Computed values

| formula | symmetry | theory | remark | result |
|---|---|---|---|---|
| LaPt4Zn6 | P-6m2 | r²SCAN | - | magnetic moment 0.00 μB/formula unit |
| HgMnTe2 | Pmmm | PBEsol | - | M_tot 0.00 μB per formula unit |
| arsenopyrite-type FeAsSe | - | r²SCAN | - | magnetic moment 0.00 μB per formula unit |
| ScCo2Sn | Fm-3m | HSE06 | other calculations of this phase find no net moment | total magnetic moment 2.33 μB/formula unit |
| Co5AuSn2 | Amm2 | revTPSS | another spin order may be lower | net magnetic moment 5.74 μB per formula unit |
| Y3CSb | Cmcm | r²SCAN | - | magnetic moment 0.00 μB/formula unit |
| Pb2HfTiO6 | Cm | HSE06 | - | total magnetic moment 0.00 μB/formula unit |
| KMn2Br7 | Cmmm | r2SCAN+rVV10 | not the ground state | total magnetic moment per formula unit 8.03 μB |
| Bi12ZnGa11O48 | Cmmm | HSE06 | the magnetic order is undecided | M_tot 1.00 μB per formula unit |
| iron monosilicide | P6/mmm | r²SCAN | - | net magnetic moment 0.00 μB/formula unit |
| Sr11Re4O24 | I41/a | r²SCAN | - | net magnetisation per formula unit 2.00 Bohr magnetons |
| SrZn2OS2 | Imm2 | HSE06 | - | magnetic moment 0.00 μB/formula unit |